CaIr2In9 (P6/mmm)
functional: DFT (r2SCAN)
conventional cell volume (Z = 1): 289.5 Å³

NbWS3Se (P3m1)
functional: HSE06+D3(BJ)
unit cell volume: 107.5 Å³
number of formula units Z: 1